First-principles data

With r²SCAN, we obtain for ZnTeO4 (P2/c, No. 13) an electron mass 15° off the [101] direction of 0.25 m_0, an electron effective mass along the b axis of 0.27 m_0 and an electron mass 19° off the [10−1] direction of 0.33 m_0. Calculations on C28H26N4NiO10 (P-1, No. 2) with r2SCAN+rVV10 yield a me* at 3° from c of 4.6 m_0 and an electron mass 21° off the [11−1] direction of 19 m_0. With r²SCAN, we obtain for NaMg3(HPO4)2(PO4) (C2/c, No. 15) an electron effective mass in a direction tilted 11 degrees from the a axis of 0.45 m_0, an electron effective mass along the b axis of 0.48 m_0 and a conduction-band effective mass at 11° from the normal to the (001) plane of 0.51 m_0. Calculations on LiTlPo (P4/nmm, No. 129) with r2SCAN+rVV10 yield an effective mass of electrons in the (001) plane of 0.35 m_0 and an electron effective mass along [001] of 0.14 m_0. Calculations on Sr2AcReO6 (P-1) with r²SCAN yield an electron effective mass in a direction tilted 8 degrees from the a axis of 0.87 m_0, an electron mass 8° off the [01−1] direction of 1.4 m_0 and an electron mass 2° off the [1−1−1] direction of 8.4 m_0. With r2SCAN+U, we obtain for SrVMoO6 (P1, No. 1) an electron mass 6° off the [110] direction of 3.2 m_0 and an electron mass 7° off the [1−10] direction of 6.5 m_0. Calculations on K2TlInSe4 (I-4, No. 82) with r2SCAN+rVV10 yield an effective mass of electrons in the (001) plane of 0.35 m_0 and an electron effective mass along [001] of 0.34 m_0. Calculations on LaGdN2 (R-3m) with r²SCAN yield an effective mass of electrons in the (001) plane of 0.22 m_0 and an electron effective mass along [001] of 0.24 m_0. With r2SCAN+rVV10, we obtain for Cs2CoPt2Se4 (Fmmm, No. 69) an electron effective mass along [001] of 1.8 m_0, an electron effective mass along the b axis of 2.8 m_0 and an electron effective mass along a of 4.2 m_0. Calculations on RbLaCr2O8 (P4/nnc, No. 126) with r²SCAN yield an effective mass of electrons in the (001) plane of 2.5 m_0 and an electron effective mass along [001] of 1.7 m_0. Calculations on Cu2BeSnTe4 (I-4, No. 82) with r2SCAN+rVV10 yield an effective mass of electrons in the (001) plane of 0.21 m_0 and an electron effective mass along [001] of 0.25 m_0. With r2SCAN+rVV10, we obtain for C16H21ClNRu (P-1, No. 2) an electron mass 9° off the [01−1] direction of 32 m_0. Calculations on Ag2In2SiS6 (Cc, No. 9) with r²SCAN yield an electron mass 6° off the [10−1] direction of 0.23 m_0, an electron mass 6° off the [101] direction of 0.26 m_0 and an electron effective mass along the b axis of 0.28 m_0. Calculations on RbBiHgF6 (P312, No. 149) with r²SCAN yield an electron effective mass along [001] of 2.9 m_0. Calculations on LiTl(SeO4)2 (C2/m) with r²SCAN yield an electron effective mass along the b axis of 0.39 m_0, an electron effective mass in a direction tilted 18 degrees from the a axis of 0.63 m_0 and a conduction-band effective mass at 18° from the normal to the (001) plane of 0.78 m_0. Calculations on NaCa2HgF8 (Pmmm, No. 47) with r²SCAN yield an electron effective mass along the b axis of 16 m_0 and an electron effective mass along [001] of 18 m_0.